DFT results

r²SCAN gives Ni4CuGa [C2/m, no. 12] a Ni–Cu nearest-neighbor distance of 2.47 Å, a Ni–Ga nearest-neighbor distance of 2.47 Å and a nearest-neighbour Ni–Ni distance of 2.47 Å.